At the DFT-PBEsol level, MgZn3SeS2Te (space group Amm2) shows a ΔH_f of -0.79 eV/atom.